DFT results

At the r²SCAN+U shifted to the HSE06 gap level, K6CoF8 [R-3m] shows an onset of direct absorption at 10 per μm of 7.36 eV, a direct absorption at 589 nm of 0.00 per μm and an efficiency of an ideal solar cell 0.5 μm thick by direct absorption of 0.0 %.